Computed values

| Crystal | Space group | Functional | Result |
|---|---|---|---|
| tetragonal ScGeTaO$_{6}$ | P4$_{2}$nm | r2SCAN meta-GGA | Sc-site V$_{zz}$ 2.86 ×10²¹ V/m²; Sc-site field-gradient asymmetry parameter 0.22; modulus of the scandium nuclear quadrupole coupling e²Qq/h 15.2 MHz; highest zero-field quadrupole resonance frequency of the Sc nuclei 3.24 MHz; Ge-site V$_{zz}$ 3.27 ×10²¹ V/m²; Ge-site field-gradient asymmetry parameter 0.50 |
| LaScNi2Ga2 | P-3m1 | r2SCAN meta-GGA | Ga-site V$_{zz}$ 9.72 ×10²¹ V/m²; Ga-site field-gradient asymmetry parameter 0.00; modulus of the gallium nuclear quadrupole coupling e²Qq/h 40.2 MHz; highest zero-field quadrupole resonance frequency of the Ga nuclei 20.1 MHz |
| tetragonal AgBiCr$_{4}$O$_{14}$ | I4 | r2SCAN meta-GGA | Ag-site V$_{zz}$ 5.60 ×10²¹ V/m²; Ag-site field-gradient asymmetry parameter 0.00; Bi-site V$_{zz}$ 6.94 ×10²¹ V/m²; Bi-site field-gradient asymmetry parameter 0.00; modulus of the bismuth nuclear quadrupole coupling e²Qq/h 70.8 MHz; highest zero-field quadrupole resonance frequency of the Bi nuclei 11.8 MHz |
| rhombohedral BaSrIrCu | R3m | r2SCAN+rVV10 | Ba-site V$_{zz}$ -6.99 ×10²¹ V/m²; Ba-site field-gradient asymmetry parameter 0.00; modulus of the barium nuclear quadrupole coupling e²Qq/h 39.9 MHz; highest zero-field quadrupole resonance frequency of the Ba nuclei 20.0 MHz; Sr-site V$_{zz}$ -1.16 ×10²¹ V/m²; Sr-site field-gradient asymmetry parameter 0.00 |
| monoclinic NaCoZr$_{2}$F$_{11}$ | C2/m | r2SCAN+U | Na-site V$_{zz}$ 1.79 ×10²¹ V/m²; Na-site field-gradient asymmetry parameter 0.08; modulus of the sodium nuclear quadrupole coupling e²Qq/h 4.51 MHz; highest zero-field quadrupole resonance frequency of the Na nuclei 2.26 MHz; Co-site V$_{zz}$ -9.23 ×10²¹ V/m²; Co-site field-gradient asymmetry parameter 0.31 |
| tetragonal Ba$_{2}$Au$_{3}$ZnBi$_{4}$ | P$\bar{4}$m2 | r2SCAN+rVV10 | Ba-site V$_{zz}$ -1.92 ×10²¹ V/m²; Ba-site field-gradient asymmetry parameter 0.68; modulus of the barium nuclear quadrupole coupling e²Qq/h 10.9 MHz; highest zero-field quadrupole resonance frequency of the Ba nuclei 5.88 MHz; Zn-site V$_{zz}$ -1.46 ×10²¹ V/m²; Zn-site field-gradient asymmetry parameter 0.00 |
| cubic Cs$_{2}$NaCdF$_{6}$ | Fm$\bar{3}$m | r2SCAN meta-GGA | Cs-site V$_{zz}$ 0.00 ×10²¹ V/m²; Na-site V$_{zz}$ 0.00 ×10²¹ V/m²; Cd-site V$_{zz}$ 0.00 ×10²¹ V/m²; F-site V$_{zz}$ 12.9 ×10²¹ V/m²; F-site field-gradient asymmetry parameter 0.00 |
| tetragonal CuCd$_{2}$F$_{6}$ | P4$_{2}$/mnm | r2SCAN+U | Cu-site V$_{zz}$ 30.2 ×10²¹ V/m²; Cu-site field-gradient asymmetry parameter 0.22; modulus of the copper nuclear quadrupole coupling e²Qq/h 161 MHz; highest zero-field quadrupole resonance frequency of the Cu nuclei 80.9 MHz; Cd-site V$_{zz}$ 6.88 ×10²¹ V/m²; Cd-site field-gradient asymmetry parameter 0.96 |
| monoclinic Zr$_{2}$VS$_{4}$ | C2/m | r2SCAN meta-GGA | Zr-site V$_{zz}$ -4.81 ×10²¹ V/m²; Zr-site field-gradient asymmetry parameter 0.05; modulus of the zirconium nuclear quadrupole coupling e²Qq/h 20.5 MHz; highest zero-field quadrupole resonance frequency of the Zr nuclei 6.14 MHz; V-site V$_{zz}$ -1.61 ×10²¹ V/m²; V-site field-gradient asymmetry parameter 0.89 |
| tetragonal La$_{3}$Ag$_{2}$Al | P4/mmm | r2SCAN meta-GGA | Al-site V$_{zz}$ -1.21 ×10²¹ V/m²; Al-site field-gradient asymmetry parameter 0.00; modulus of the aluminum nuclear quadrupole coupling e²Qq/h 4.31 MHz; highest zero-field quadrupole resonance frequency of the Al nuclei 1.29 MHz |
| Sr2Ni2In | Cmmm | r2SCAN meta-GGA | Sr-site V$_{zz}$ -5.78 ×10²¹ V/m²; Sr-site field-gradient asymmetry parameter 0.83; modulus of the strontium nuclear quadrupole coupling e²Qq/h 42.6 MHz; highest zero-field quadrupole resonance frequency of the Sr nuclei 6.69 MHz; Ni-site V$_{zz}$ 1.13 ×10²¹ V/m²; Ni-site field-gradient asymmetry parameter 0.66 |
| trigonal Cs$_{3}$AgMg$_{2}$Br$_{8}$ | P$\bar{3}$m1 | r2SCAN+rVV10 | Ag-site V$_{zz}$ -1.74 ×10²¹ V/m²; Ag-site field-gradient asymmetry parameter 0.00; Mg-site V$_{zz}$ -1.13 ×10²¹ V/m²; Mg-site field-gradient asymmetry parameter 0.00; modulus of the magnesium nuclear quadrupole coupling e²Qq/h 5.46 MHz; highest zero-field quadrupole resonance frequency of the Mg nuclei 1.64 MHz |
| rhombohedral Na$_{2}$MgGeBr$_{6}$ | R3 | r2SCAN+rVV10 | Mg-site V$_{zz}$ 0.121 ×10²¹ V/m²; Mg-site field-gradient asymmetry parameter 0.00; modulus of the magnesium nuclear quadrupole coupling e²Qq/h 0.582 MHz; highest zero-field quadrupole resonance frequency of the Mg nuclei 0.175 MHz; Ge-site V$_{zz}$ -0.028 ×10²¹ V/m²; Ge-site field-gradient asymmetry parameter 0.00 |
| tetragonal YFe$_{2}$Si$_{2}$ | I4/mmm | r2SCAN meta-GGA | Y-site V$_{zz}$ -1.19 ×10²¹ V/m²; Y-site field-gradient asymmetry parameter 0.00; Fe-site V$_{zz}$ -1.03 ×10²¹ V/m²; Fe-site field-gradient asymmetry parameter 0.00; Si-site V$_{zz}$ 1.50 ×10²¹ V/m²; Si-site field-gradient asymmetry parameter 0.00 |
| triclinic Y$_{7}$C$_{2}$NI$_{12}$ | P$\bar{1}$ | r2SCAN+rVV10 | N-site V$_{zz}$ 1.04 ×10²¹ V/m²; N-site field-gradient asymmetry parameter 0.14; modulus of the nitrogen nuclear quadrupole coupling e²Qq/h 0.512 MHz; highest zero-field quadrupole resonance frequency of the N nuclei 0.402 MHz |
| monoclinic C$_{4}$H$_{4}$Br$_{2}$CuN$_{8}$O$_{6}$ | P2$_{1}$/c | r2SCAN+rVV10 | Cu-site V$_{zz}$ -13.8 ×10²¹ V/m²; Cu-site field-gradient asymmetry parameter 0.14; modulus of the copper nuclear quadrupole coupling e²Qq/h 73.4 MHz; highest zero-field quadrupole resonance frequency of the Cu nuclei 36.8 MHz; Br-site V$_{zz}$ -45.3 ×10²¹ V/m²; Br-site field-gradient asymmetry parameter 0.08 |
| Ag2Co3F8 | C2/m | r2SCAN+U | Ag-site V$_{zz}$ -3.57 ×10²¹ V/m²; Ag-site field-gradient asymmetry parameter 0.95 |
| tetragonal MoBe$_{12}$ | I4/mmm | r2SCAN meta-GGA | Mo-site V$_{zz}$ -9.68 ×10²¹ V/m²; Mo-site field-gradient asymmetry parameter 0.00; modulus of the molybdenum nuclear quadrupole coupling e²Qq/h 5.15 MHz; highest zero-field quadrupole resonance frequency of the Mo nuclei 1.54 MHz |
| monoclinic Rb$_{2}$Tl$_{2}$RhO$_{6}$ | C2/m | r2SCAN meta-GGA | Rh-site V$_{zz}$ 6.52 ×10²¹ V/m²; Rh-site field-gradient asymmetry parameter 0.30 |
| orthorhombic ordered AgIn$_{1.5}$Ga$_{4.5}$ | Immm | r2SCAN meta-GGA | Ag-site V$_{zz}$ 3.17 ×10²¹ V/m²; Ag-site field-gradient asymmetry parameter 0.77 |
| tetragonal Zr$_{3}$Rh$_{5}$Si$_{2}$ | P4/mbm | r2SCAN meta-GGA | Si-site V$_{zz}$ -1.76 ×10²¹ V/m²; Si-site field-gradient asymmetry parameter 0.20 |
| IrAg2Sn8 | P-1 | r2SCAN meta-GGA | Ag-site V$_{zz}$ 3.80 ×10²¹ V/m²; Ag-site field-gradient asymmetry parameter 0.34 |
| rhombohedral LiAmSe$_{2}$ | R$\bar{3}$m | r2SCAN meta-GGA | Li-site V$_{zz}$ 0.02 ×10²¹ V/m²; Se-site V$_{zz}$ 0.61 ×10²¹ V/m²; Se-site field-gradient asymmetry parameter 0.00 |
| Ba3Pd4In4 | Immm | r2SCAN meta-GGA | In-site V$_{zz}$ -7.97 ×10²¹ V/m²; In-site field-gradient asymmetry parameter 0.14; modulus of the indium nuclear quadrupole coupling e²Qq/h 149 MHz; highest zero-field quadrupole resonance frequency of the In nuclei 24.7 MHz |
| α-mercury sulfide | - | r2SCAN+rVV10 | S-site V$_{zz}$ -12.8 ×10²¹ V/m²; S-site field-gradient asymmetry parameter 0.48; modulus of the sulfur nuclear quadrupole coupling e²Qq/h 21.5 MHz; highest zero-field quadrupole resonance frequency of the S nuclei 11.2 MHz |
| trigonal Mg$_{3}$Au$_{2}$Zn$_{2}$P$_{4}$ | P$\bar{3}$m1 | r2SCAN meta-GGA | Zn-site V$_{zz}$ -0.80 ×10²¹ V/m²; Zn-site field-gradient asymmetry parameter 0.00; modulus of the zinc nuclear quadrupole coupling e²Qq/h 2.35 MHz; highest zero-field quadrupole resonance frequency of the Zn nuclei 0.704 MHz |
| monoclinic VW$_{4}$Mo | C2/m | r2SCAN meta-GGA | V-site V$_{zz}$ 0.51 ×10²¹ V/m²; V-site field-gradient asymmetry parameter 0.32; modulus of the vanadium nuclear quadrupole coupling e²Qq/h 0.641 MHz; highest zero-field quadrupole resonance frequency of the V nuclei 0.136 MHz; Mo-site V$_{zz}$ -0.62 ×10²¹ V/m²; Mo-site field-gradient asymmetry parameter 0.21 |
| LaAg2Bi2 | Cmcm | r2SCAN+rVV10 | La-site V$_{zz}$ -0.80 ×10²¹ V/m²; La-site field-gradient asymmetry parameter 0.65; modulus of the lanthanum nuclear quadrupole coupling e²Qq/h 4.01 MHz; highest zero-field quadrupole resonance frequency of the La nuclei 0.820 MHz |
| NbPd6In | P4/mmm | r2SCAN meta-GGA | Nb-site V$_{zz}$ 0.85 ×10²¹ V/m²; Nb-site field-gradient asymmetry parameter 0.00; modulus of the niobium nuclear quadrupole coupling e²Qq/h 6.57 MHz; highest zero-field quadrupole resonance frequency of the Nb nuclei 1.10 MHz; In-site V$_{zz}$ 1.23 ×10²¹ V/m²; In-site field-gradient asymmetry parameter 0.00 |
| tetragonal MgInAl$_{2}$ | P4mm | r2SCAN meta-GGA | Mg-site V$_{zz}$ 0.06 ×10²¹ V/m²; Mg-site field-gradient asymmetry parameter 0.00; modulus of the magnesium nuclear quadrupole coupling e²Qq/h 0.272 MHz; highest zero-field quadrupole resonance frequency of the Mg nuclei 0.081 MHz; In-site V$_{zz}$ -1.31 ×10²¹ V/m²; In-site field-gradient asymmetry parameter 0.00 |
| tetragonal Ir$_{3}$PdGa$_{4}$ | P4/mmm | r2SCAN meta-GGA | Ga-site V$_{zz}$ -2.06 ×10²¹ V/m²; Ga-site field-gradient asymmetry parameter 0.60; modulus of the gallium nuclear quadrupole coupling e²Qq/h 8.52 MHz; highest zero-field quadrupole resonance frequency of the Ga nuclei 4.50 MHz |
| tetragonal ScPd$_{3}$Al$_{2}$ | P4/mmm | r2SCAN meta-GGA | Sc-site V$_{zz}$ -2.54 ×10²¹ V/m²; Sc-site field-gradient asymmetry parameter 0.00; modulus of the scandium nuclear quadrupole coupling e²Qq/h 13.5 MHz; highest zero-field quadrupole resonance frequency of the Sc nuclei 2.90 MHz; Al-site V$_{zz}$ 0.24 ×10²¹ V/m²; Al-site field-gradient asymmetry parameter 0.00 |